Simulation summary

PBEsol, quasi-harmonic to first order, at constant pressure run on Li2TiWO6 in R3 finished: heat capacity at constant pressure at 300 K by PBEsol = 192 J/(mol K)
PBEsol, quasi-harmonic to first order, at constant pressure, with the electrons' part, if any run on LaY3 in Pm-3m finished: heat capacity at constant pressure at 300 K by PBEsol = 103.2 J/(mol K)
PBEsol, quasi-harmonic to first order, at constant pressure, with the electrons' part, if any run on Eu3Rh8B6 in Fmmm finished: heat capacity at constant pressure at 300 K by PBEsol = 369 J/(mol K)
PBEsol, quasi-harmonic to first order, at constant pressure, with the electrons' part, if any run on cubic BaPt4Sb12 in Im-3, No. 204 finished: heat capacity at constant pressure at 300 K by PBEsol = 427 J/(mol K)
PBEsol, quasi-harmonic to first order, at constant pressure, with the electrons' part, if any run on rhombohedral Cd3LiRbS4 in R3m, No. 160 finished: heat capacity at constant pressure at 300 K by PBEsol = 210.6 J/(mol K)
PBEsol, quasi-harmonic to first order, at constant pressure run on orthorhombic ErO4P in Cmcm, No. 63 finished: heat capacity at constant pressure at 300 K by PBEsol = 102.0 J/(mol K)
PBEsol, quasi-harmonic to first order, at constant pressure run on orthorhombic P2Th in Pnma, No. 62 finished: heat capacity at constant pressure at 300 K by PBEsol = 69.9 J/(mol K)
PBEsol, quasi-harmonic to first order, at constant pressure, with the electrons' part, if any run on monoclinic RuSi2Zr2 in C2/m, No. 12 finished: heat capacity at constant pressure at 300 K by PBEsol = 113.5 J/(mol K)
PBEsol, quasi-harmonic to first order, at constant pressure, with the electrons' part, if any run on BaB2C4 in Ama2 finished: heat capacity at constant pressure at 300 K by PBEsol = 85.4 J/(mol K)
PBEsol, quasi-harmonic to first order, at constant pressure, with the electrons' part, if any run on orthorhombic Ca3Ga5Pd2Zn4 in Immm, No. 71 finished: heat capacity at constant pressure at 300 K by PBEsol = 351 J/(mol K)
PBEsol, quasi-harmonic to first order, at constant pressure, with the electrons' part, if any run on TiRh6Ir3 in C2/m finished: heat capacity at constant pressure at 300 K by PBEsol = 247 J/(mol K)
PBEsol, quasi-harmonic to first order, at constant pressure run on Cu2TiGa in Fm-3m finished: heat capacity at constant pressure at 300 K by PBEsol = 97.2 J/(mol K)